Calculated properties

orthorhombic LaSe5SnSr2 (Cmc21, No. 36)
functional: r²SCAN+rVV10
N(E_F): 0.23 per eV per atom

monoclinic In2PaSe4Tl (P2/m, No. 10)
functional: r²SCAN+rVV10
principal EFG component V_zz at the Tl site: -7.15 ×10²¹ V/m²
(V_xx − V_yy)/V_zz at the Tl site: 0.34

orthorhombic Cr2Ga3V3 (Imm2, No. 44)
functional: r2SCAN meta-GGA
bare plasma frequency ω_pl: 1.77 eV
rms band velocity at the Fermi level: 1.96 ×10⁵ m/s
resistivity–mean free path product (ρλ): 34.9 ×10⁻¹⁶ Ω m²
minimum plasma frequency: 0.52 eV
ħω_p (max): 2.68 eV
ρλ product along the best axis: 16.1 ×10⁻¹⁶ Ω m²

monoclinic Ag3GeS2Se2 (C2, No. 5)
functional: r2SCAN meta-GGA
calculated electronic band gap: 0.00 eV

NiPd5Au4 (P4/mmm)
functional: r2SCAN meta-GGA
average volume per atom: 15.5 Å³ per atom

Sr2InIrO6 (P21/c)
functional: r²SCAN shifted to the HSE06 gap
refractive index at 589 nm in a direction 53° from the a axis: 2.19
n(589 nm) at 42° from c: 2.33
RI at 589 nm (vibration direction 47° from b): 2.69

monoclinic FeLiO6Y2 (P21/c, No. 14)
functional: r²SCAN+rVV10
average volume per atom: 10.4 Å³ per atom

Pd5Al2Si (Pbam)
functional: r2SCAN meta-GGA
occupation n_4d per Pd atom: 9.3
centre of gravity of the occupied Pd 4d states with respect to the Fermi energy: -3.86 eV
occupation n_3p per Al atom: 2.1
centre of gravity of the occupied Al 3p states with respect to the Fermi energy: -4.19 eV
occupation n_3p per Si atom: 2.7
centre of gravity of the occupied Si 3p states with respect to the Fermi energy: -4.78 eV

orthorhombic Ag2CdSe4Sn (Aem2, No. 39)
functional: SCAN+rVV10
calculated electronic band gap: 0.00 eV

monoclinic InIr2Sr2 (C2/c, No. 15), (110) surface
functional: r2SCAN meta-GGA
work function Φ: 2.26 eV

Fm-3m LiF(100) on F-43m YNiBi(100)
functional: r²SCAN+rVV10
work of separation per unit area: 0.456 J/m²
shortest film–substrate distance: 2.03 Å
interface dipole: -1.26 eV

crystalline NbC/amorphous Al2O3, interfacial oxygen 7 nm⁻²
functional: r2SCAN meta-GGA
remark: a learned potential made the glass
work function of the separated electrode: 5.182 eV